DFT results

## YAgIn (P63/mmc)
DFT-r2SCAN results
electronic density of states at the Fermi level N(EF): 0.56 per eV per atom